DFT results

Calculations on Li2ScMnSe4 (P2/m) with r²SCAN yield a volume of the conventional unit cell of 158.5 Å³ and a number of atoms in the cell of 8.
With LDA, we obtain for CaRu2BSnSi (P4mm) a cell volume V of 95.58 Å³ and a number of formula units Z of 1.
Calculations on ZnGePAs (R3m, No. 160) with PET-OMat-S (machine-learned potential) yield a conventional cell volume (hexagonal axes, 12 atoms) of 266.1 Å³.
With optB86b-vdW, we obtain for Hf3Te2 (I4/mmm, No. 139) a volume of the conventional unit cell of 244.6 Å³ and a number of atoms in the cell of 10.
Calculations on SrPt3Si2 (P6/mmm) with optB88-vdW yield a cell volume (6 atoms) of 109.4 Å³.
Calculations on HgB2GeO6 (R-3, No. 148) with GGA-PBEsol yield a cell volume (hexagonal axes, Z = 3) of 302.1 Å³.
Calculations on Ni8GaAs2 (Immm) with r2SCAN+rVV10 yield a cell volume V of 253.4 Å³ and a number of formula units Z of 2.
With r²SCAN, we obtain for Ti6CoSb (Pm-3, No. 200) a cell volume V (Z = 1) of 130.2 Å³.